Calculated properties

compound  space group  case  functional  result
V2Ru  C2/m  -  DFT (r2SCAN)  CIELAB lightness L* 82; CIELAB a* (+ red, − green) 0.00; CIELAB yellow-blue coordinate b* -2; C*ab 2
C28H24N2O2S  C2  -  hybrid DFT (HSE06)  theoretical direct band gap 4.60 eV; theoretical Eg (with SOC) 4.60 eV
Zr4InC3  P63/mmc  -  DFT (r2SCAN)  formation enthalpy -0.9 eV/atom
MnCs2F2Cl4(100)  I4/mmm, no. 139  film thickness 6.9 Å  DFT (PBEsol)  surface IP 6.6 eV